Calculated properties

With r2SCAN+rVV10 shifted to the HSE06 gap, we obtain for VC10O6N3H8 (C2, monoclinic) a direct absorption onset at α = 1 μm⁻¹ of 4.18 eV, a calculated E_onset − Eg of 0.11 eV, a direct absorption onset at α = 10 μm⁻¹ of 4.73 eV, an α_direct at λ = 589 nm of 0.00 per μm and a photovoltaic efficiency limit of a 0.5 μm film from direct optical transitions of 0.0 %.
With r2SCAN+rVV10 shifted to the HSE06 gap, we obtain for C16H12CoN2O6 (P2_1/c, monoclinic) a direct absorption onset at α = 1 μm⁻¹ of 4.11 eV, a calculated E_onset − Eg of 0.35 eV, an α_direct at λ = 589 nm of 0.00 per μm and a photovoltaic efficiency limit of a 0.5 μm film from direct optical transitions of 0.0 %.
With r2SCAN shifted to the HSE06 gap, we obtain for calcium gallate (Ama2, orthorhombic) a direct absorption onset at α = 1 μm⁻¹ of 4.68 eV, a calculated E_onset − Eg of 0.31 eV, a direct absorption onset at α = 10 μm⁻¹ of 5.36 eV, an α_direct at λ = 589 nm of 0.00 per μm and a photovoltaic efficiency limit of a 0.5 μm film from direct optical transitions of 0.0 %.
With r2SCAN+rVV10 shifted to the HSE06 gap, we obtain for BaLaO2Cl (P4mm, tetragonal) a direct absorption onset at α = 1 μm⁻¹ of 4.90 eV, a calculated E_onset − Eg of 0.31 eV, a direct absorption onset at α = 10 μm⁻¹ of 5.76 eV, an α_direct at λ = 589 nm of 0.00 per μm and a photovoltaic efficiency limit of a 0.5 μm film from direct optical transitions of 0.0 %.
Calculations on CsFeGaF6 (Imma, orthorhombic) with r2SCAN+U shifted to the HSE06 gap yield a direct absorption onset at α = 1 μm⁻¹ of 6.16 eV, a calculated E_onset − Eg of 2.69 eV, a direct absorption onset at α = 10 μm⁻¹ of 6.37 eV, an α_direct at λ = 589 nm of 0.00 per μm and a photovoltaic efficiency limit of a 0.5 μm film from direct optical transitions of 0.0 %.
With r2SCAN shifted to the HSE06 gap, we obtain for Rb3Ac(AsO4)2 (P-3m1, trigonal) a direct absorption onset at α = 1 μm⁻¹ of 6.24 eV, a calculated E_onset − Eg of 0.76 eV, a direct absorption onset at α = 10 μm⁻¹ of 6.93 eV, an α_direct at λ = 589 nm of 0.00 per μm and a photovoltaic efficiency limit of a 0.5 μm film from direct optical transitions of 0.0 %.
With r2SCAN+rVV10 shifted to the HSE06 gap, we obtain for CsRe3S4Br2 (P21/c) a direct absorption onset at α = 1 μm⁻¹ of 2.81 eV, a calculated E_onset − Eg of 0.18 eV, a direct absorption onset at α = 10 μm⁻¹ of 2.88 eV, an α_direct at λ = 589 nm of 0.00 per μm and a photovoltaic efficiency limit of a 0.5 μm film from direct optical transitions of 6.6 %.
Calculations on C6H3F3 (C2/c, monoclinic) with r2SCAN+rVV10 shifted to the HSE06 gap yield a direct absorption onset at α = 1 μm⁻¹ of 5.63 eV, a calculated E_onset − Eg of 0.09 eV, a direct absorption onset at α = 10 μm⁻¹ of 5.77 eV, an α_direct at λ = 589 nm of 0.00 per μm and a photovoltaic efficiency limit of a 0.5 μm film from direct optical transitions of 0.0 %.
With r2SCAN+rVV10 shifted to the HSE06 gap, we obtain for TlH2I (Pmmn, orthorhombic) a direct absorption onset at α = 1 μm⁻¹ of 3.61 eV, a calculated E_onset − Eg of 0.05 eV, a direct absorption onset at α = 10 μm⁻¹ of 3.85 eV, an α_direct at λ = 589 nm of 0.00 per μm and a photovoltaic efficiency limit of a 0.5 μm film from direct optical transitions of 0.8 %.
With r2SCAN shifted to the HSE06 gap, we obtain for Cd3O2Cl2 (P2_1/c, monoclinic) a direct absorption onset at α = 1 μm⁻¹ of 3.12 eV, a calculated E_onset − Eg of 0.45 eV, a direct absorption onset at α = 10 μm⁻¹ of 4.10 eV, an α_direct at λ = 589 nm of 0.00 per μm and a photovoltaic efficiency limit of a 0.5 μm film from direct optical transitions of 3.7 %.
With r2SCAN shifted to the HSE06 gap, we obtain for Nd2GdAuO6 (P-1, triclinic) (remark: 4f levels left out) a direct absorption onset at α = 1 μm⁻¹ of 3.69 eV, a calculated E_onset − Eg of 0.25 eV, a direct absorption onset at α = 10 μm⁻¹ of 4.13 eV, an α_direct at λ = 589 nm of 0.00 per μm and a photovoltaic efficiency limit of a 0.5 μm film from direct optical transitions of 0.7 %.
Calculations on Rb4CuSi2O7 (P-1, triclinic) with r2SCAN shifted to the HSE06 gap yield a direct absorption onset at α = 1 μm⁻¹ of 3.83 eV, a calculated E_onset − Eg of 0.02 eV, a direct absorption onset at α = 10 μm⁻¹ of 5.12 eV, an α_direct at λ = 589 nm of 0.00 per μm and a photovoltaic efficiency limit of a 0.5 μm film from direct optical transitions of 0.1 %.
With r2SCAN+rVV10 shifted to the HSE06 gap, we obtain for C14H13Ag2NO5P2 (P-1) a direct absorption onset at α = 1 μm⁻¹ of 4.20 eV, a calculated E_onset − Eg of 0.07 eV, a direct absorption onset at α = 10 μm⁻¹ of 5.13 eV, an α_direct at λ = 589 nm of 0.00 per μm and a photovoltaic efficiency limit of a 0.5 μm film from direct optical transitions of 0.0 %.
With r2SCAN+rVV10 shifted to the HSE06 gap, we obtain for Cs4ZrO4 (P2_1/c, monoclinic) a direct absorption onset at α = 1 μm⁻¹ of 4.93 eV, a calculated E_onset − Eg of 0.60 eV, a direct absorption onset at α = 10 μm⁻¹ of 5.51 eV, an α_direct at λ = 589 nm of 0.00 per μm and a photovoltaic efficiency limit of a 0.5 μm film from direct optical transitions of 0.0 %.
With r2SCAN shifted to the HSE06 gap, we obtain for BaZrN2 (I-42d, tetragonal) a direct absorption onset at α = 1 μm⁻¹ of 3.25 eV, a calculated E_onset − Eg of 0.11 eV, a direct absorption onset at α = 10 μm⁻¹ of 3.40 eV, an α_direct at λ = 589 nm of 0.00 per μm and a photovoltaic efficiency limit of a 0.5 μm film from direct optical transitions of 2.5 %.
Calculations on CdVI4 (C2/m) with r2SCAN+U+rVV10 shifted to the HSE06 gap yield a direct absorption onset at α = 1 μm⁻¹ of 3.09 eV, a calculated E_onset − Eg of 0.36 eV, a direct absorption onset at α = 10 μm⁻¹ of 3.80 eV, an α_direct at λ = 589 nm of 0.00 per μm and a photovoltaic efficiency limit of a 0.5 μm film from direct optical transitions of 3.2 %.